First-principles data

## hexagonal Sr₂PdAlGa₂ (space group P6̄m2)
GGA-PBEsol results
volume of the unit cell (6 atoms): 148.4 Å³
volume per atom: 24.74 Å³

## ScAl3O6 (space group R3)
GGA-PBEsol results
unit-cell volume (hexagonal axes): 277.3 Å³
number of atoms in the cell: 30

## MgTiPt2 (space group P4/mmm)
r2SCAN+rVV10 results
cell volume (4 atoms): 61.20 Å³

## rhombohedral Cu₂In₂SnSb (space group R3m)
MS-B86bl results
conventional cell volume (hexagonal axes, Z = 3): 389.7 Å³